First-principles data

| Compound | Symmetry | Method | Result |
|---|---|---|---|
| TiNb5Mo6 | Immm, no. 71 | r2SCAN | unit-cell volume 396.4 Å³; number of atoms in the cell 24; volume per atom 16.51 Å³ |
| SrRuN | P42/mmc, no. 131 | PBEsol | unit cell volume 106.1 Å³; number of atoms in the cell 6 |
| Rh3Te4 | Cmce, no. 64 | r²SCAN+rVV10 | conventional cell volume (Z = 4) 618.2 Å³ |
| ScTiRhPd | F-43m, no. 216 | PBEsol | volume of the conventional unit cell 252.8 Å³; number of formula units Z 4; volume per atom 15.80 Å³ |
| AgBeGaTe3 | P212121 | r²SCAN+rVV10 | unit-cell volume (Z = 4) 680.4 Å³; volume per atom 28.35 Å³ |
| Ru2MoNiAl4 | P4mm, no. 99 | HSE06 | conventional cell volume 106.3 Å³; number of formula units Z 1 |
| Hf2Ni3Bi3 | Imm2, no. 44 | r2SCAN | unit cell volume (16 atoms) 345.3 Å³ |
| La3Al2Si2 | Immm, no. 71 | PBEsol | cell volume V 345.8 Å³; number of atoms in the cell 14; volume per atom 24.70 Å³ |
| SiSb2Te4 | R-3m | rev-vdW-DF2 | unit-cell volume (hexagonal axes) 636.3 Å³; number of atoms in the cell 21 |
| La2GdO4Cl | P4/mmm | r²SCAN+rVV10 | unit cell volume 145.3 Å³; number of atoms in the cell 8 |
| In2GaAlP3As | Cm, no. 8 | MACE-MPA-0 (machine-learned potential) | volume of the conventional unit cell 388.2 Å³; number of formula units Z 2 |
| CaBi2TiO6 | R3, no. 146 | r2SCAN | unit cell volume (hexagonal axes) 423.0 Å³; number of atoms in the cell 30 |
| CAsF5N2OS2 | P21/c, no. 14 | vdW-DF | cell volume (Z = 4) 748.4 Å³ |
| ZrSe2Br2 | P-1, no. 2 | PET-MAD-S 1.6+D3(BJ) (machine-learned potential) | conventional cell volume (10 atoms) 278.1 Å³; volume per atom 27.81 Å³ |
| Y2NiS | Cmcm, no. 63 | r2SCAN | volume of the conventional unit cell 334.2 Å³; number of atoms in the cell 16 |
| PtSSe | P63mc, no. 186 | optB88-vdW | cell volume 121.6 Å³; number of atoms in the cell 6 |